Calculated properties

At the DFT (r2SCAN) level, Mg16Cr7N24Se in Pm (remark: the magnetic order is undecided) shows a net magnetic moment of 8.00 μB per formula unit.
At the DFT (r2SCAN) level, MnAu in P4/mmm shows a total spin moment of 0.00 μB/formula unit.
At the DFT (r2SCAN) level, tetragonal BaCdSi in I4_1md shows a total spin moment of 0.00 μB/formula unit.
At the DFT (PBE) level, Sc3MnBC3 in Cm (remark: another spin order may be lower) shows a total spin moment of 1.98 μB per formula unit.
At the DFT (r2SCAN) level, cubic NaPF6 in Fm-3m shows a magnetic moment per formula unit of 0.00 μB.
At the DFT (PBE) level, tetragonal Mn2Co4SnSb in P4/mmm shows a total magnetic moment per formula unit of 11.00 μB.
At the r2SCAN+rVV10 level, monoclinic BiInO4 in P2/c shows a magnetic moment of 0.00 μB/formula unit.
According to r2SCAN+rVV10, orthorhombic SmInO3 in Pnma (remark: 4f moments left out) has a magnetic moment of 0.00 μB/formula unit.